Calculated properties

Compound  Symmetry  Case  Theory  Remark  Result
NbBr4  C2/m  -  r2SCAN+rVV10 and r2SCAN  -  electron Fröhlich coupling constant 2.00; conduction-band polaron binding energy 46 meV; electron polaron mass 2.8 m0; Fröhlich coupling constant α for holes 3.85; hole polaron binding energy 92 meV
GaNiRuSi  Pmmm, no. 47  lattice parameters set to RuNiGaAl values  DFT (r2SCAN)  -  DOS within ~0.2 eV of EF 0.596 states/eV per atom; mean carrier speed at the Fermi energy 3.695 10⁵ m/s; largest atomic spin magnetic moment 0.000 Bohr magnetons; orientationally averaged unscreened plasma frequency 5.101 eV; bulk resistivity × MFP, directional mean 9.177 10⁻¹⁶ Ω m²
Sr₅BaO₆  C2/m, no. 12  (131) facet, top layer Sr5BaO6, then Sr5BaO6  DFT (r2SCAN)  -  vertical relaxation of surface oxygen (negative towards the centre of the slab) -0.10 Å; vertical relaxation of surface strontium (negative towards the centre of the slab) -0.06 Å; vertical relaxation of surface barium (negative towards the centre of the slab) 0.16 Å
BiAsN  Cm, no. 8  -  r2SCAN+rVV10 and r2SCAN  -  second-order elastic constant C11 58.0 GPa; second-order elastic constant C12 18.3 GPa; second-order elastic constant C13 4.0 GPa; second-order elastic constant C22 57.5 GPa; second-order elastic constant C23 5.7 GPa; second-order elastic constant C33 9.9 GPa
orthorhombic SiP₂  Pbam, no. 55  Ge substituting for P, Wyckoff position 4h (0.11, 0.61, 0.5)  r2SCAN+rVV10 with HSE06 band edges  further charges may be stable  zero-phonon line for electron capture in charge state 0 0.98 eV; lattice reorganization energy λ (e⁻ capture, initial q = 0) 0.29 eV; avg. phonon energy (e⁻ capture at q = 0) 27 meV; lower limit on the Huang–Rhys factor for electron capture by a center of charge 0 10.9; configuration-coordinate crossing-point barrier for electron capture by the 0 charge state 0.40 eV; free-to-bound emission peak (radiative electron capture, initial q = 0) 0.68 eV
Pt₃CaO₆  Cmmm, no. 65  -  HSE06 + SOC  -  intrinsic carrier density at 600 K 2.5e+16 cm^-3; intrinsic carrier density at 900 K 1.1e+18 cm^-3
SrCaMg2Sn2  P3m1  -  DFT (r2SCAN)  -  density of states at the Fermi level 0.076 per eV per atom
GaPtZr₄  I422, no. 97  Ta substituting for Zr, 1/16 substitution  r2SCAN+SOC  doubtful: it includes the strain energy of another functional's geometry  ΔE_sub 0.7 eV
InNi₂  Fd-3m, no. 227  lattice parameters set to Cu₂In values  PET-OMat-S (machine-learned potential)  without LO-TO splitting  ω_max(Γ) 265 cm⁻¹
MoInZnO₄  Imma, no. 74  -  r2SCAN+U  -  energy relative to competing phases 26 meV atom⁻¹
C₁₂H₁₄ClN₃  P-1, no. 2  -  r2SCAN+rVV10  -  C–H nearest-neighbor distance 1.08 Å; N–N nearest-neighbor distance 1.29 Å; C–N nearest-neighbor distance 1.33 Å; C–C nearest-neighbor distance 1.38 Å; C–Cl nearest-neighbor distance 1.74 Å
MnCu4Zn15  P4/mmm  -  DFT (r2SCAN)  -  product of resistivity and electron mean free path along the least favourable axis 13.5 ×10⁻¹⁶ Ω m²; degree of transport spin polarisation 35 %
Mn₂Ba₃O₈  R-3m, no. 166  start: r²SCAN  G₀W₀@r2SCAN  -  fundamental gap from single-shot GW on top of r²SCAN 3.53 eV; smallest direct QP gap between same-spin bands from single-shot GW on r2SCAN 3.57 eV; spin splitting of the conduction band edge (r2SCAN+G0W0) 0.00 eV; VBM spin splitting from G0W0 with an r2SCAN starting point 0.00 eV
VBaKO₄  Pnma, no. 62  -  DFT (r2SCAN)  -  m*_DOS (electrons) 20 m0; Nc at 300 K 2.2e+21 cm^-3; energy separation to the next conduction band 0.00 eV; hole mass 4.3 m0; m*_DOS,h 7.4 m0; Nv at 300 K 5.1e+20 cm^-3
In₂HgSe₄  P-42m, no. 111  -  a fit to the RPA's screening (on r2SCAN's bands)  -  inverse screening length μ 1.18 Å⁻¹
Zn₃AuAg  Cmcm, no. 63  -  DFT (r2SCAN)  -  Vzz at the Ag nucleus 3.63 ×10²¹ V/m²; (Vxx − Vyy)/Vzz at the Ag site 0.76
TaNiAs  Pnma  (112) surface, no spin  DFT (r2SCAN)  -  specific surface energy 1.3 J/m²
film of hexagonal YCu₅(10-10) on wolframite InNbO₄(010)  -  -  r2SCAN+rVV10 with HSE06 band edges  this method failed a lab check: a barrier's change between two metals on one substrate  ΦBn 0.513 eV; ΦBp 4.36 eV
V₄MnZnK₄O₁₄  P-4, no. 81  -  r2SCAN+U  -  average sound velocity vm 2.76 km/s; highest acoustic velocity v_max over all propagation directions 5.36 km/s; lowest elastic wave velocity along any direction 2.31 km/s; polycrystalline specific acoustic impedance ρv_L 13.7 MRayl; amorphous limit of the lattice thermal conductivity at 300 K from the Cahill model 0.76 W m⁻¹ K⁻¹
C9H11MnN9O2  C2/c  -  r2SCAN+rVV10  -  second-order elastic constant C46 0.2 GPa
CrCa₂N₃  P-1, no. 2  (110) facet, top layer Ca, then N, from the bulk band edges  DFT (r2SCAN)  -  surface ionisation energy 1.9 eV
AlKS₂  I-42d, no. 122  -  DFT (PBEsol)  -  E_f -1.3 eV atom⁻¹
A15 RuCr₃  -  -  OFR2  -  E_f 0.1 eV atom⁻¹
ZnPbP2  I-42d  -  GAM  -  G_Hill 35.36 GPa; Hill-averaged Young's modulus 86.55 GPa; elastic stiffness c11 83.94 GPa; elastic stiffness c12 36.43 GPa; elastic stiffness c13 35.93 GPa; elastic stiffness c33 85.91 GPa
ZrSe₂  P-3m1, no. 164  temperature: 300  Boltzmann equation in r2SCAN+rVV10  -  κl,avg (300 K, phonon BTE, r2SCAN) 8.11 W m⁻¹ K⁻¹; minimum principal component of κph(300 K) from the BTE at the r²SCAN level 2.23 W m⁻¹ K⁻¹; κL,max/κL,min at 300 K (r2SCAN, BTE) 4.95; average phonon linewidth-to-frequency ratio at 300 K from the Boltzmann transport equation with r2SCAN 1.79 %; fractional contribution of intermode tunnelling to κph at T = 300 K from the phonon Boltzmann equation in r2SCAN 0.99 %
AgCaSbTe₃  P2₁/m, no. 11  F substituting for Te, 2e (0.58, 0.25, 0.34)  hybrid DFT (HSE06)  -  (1+/1-) defect level above the top of the valence band 0.60 eV; (1+/1-) defect level below the bottom of the conduction band 0.61 eV; (1-/3-) defect level above the top of the valence band 0.62 eV; (1-/3-) defect level below the bottom of the conduction band 0.59 eV
Ba₅SiO₄Cl₆  C2/c, no. 15  -  DFT (r2SCAN)  -  B/G ratio 2.07; longitudinal sound velocity 3.83 km/s; vt 2.08 km/s; mean sound speed 2.32 km/s; Debye characteristic temperature 236 K; glass limit of κ_lat 0.52 W m⁻¹ K⁻¹
Ga₂BaSe₄  Cccm, no. 66  -  DFT (PBEsol)  -  V/N 28 A^3/atom
ZrSiC2  P3m1  -1.2% biaxial strain in the (0001) plane  DFT (r2SCAN)  -  E_strained − E_unstrained 3.052 meV atom⁻¹; mean in-plane stress σ∥ (positive = tensile) -3.030 GPa
SnIn₂S  I-42d, no. 122  n-type conduction  HSE06 + SOC  -  maximum PF/τ at 900 K with a Seebeck coefficient of at least 100 μV/K in magnitude 3.7 ×10¹⁰ W/(m K² s)
AlHfRh₂  P4/mmm, no. 123  -  DFT (r2SCAN)  -  product of resistivity and electron mean free path along the least favourable axis 57.8 ×10⁻¹⁶ Ω m²
3C-SiC  F-43m  Cu on C's site  r2SCAN with HSE06 band edges  further charges may be stable  (3+/2+) defect level above the top of the valence band 1.03 eV; (3+/2+) defect level below the bottom of the conduction band 1.20 eV; (2+/1+) defect level above the top of the valence band 1.45 eV; (2+/1+) defect level below the bottom of the conduction band 0.78 eV; (1+/0) defect level above the top of the valence band 1.83 eV; (1+/0) defect level below the bottom of the conduction band 0.40 eV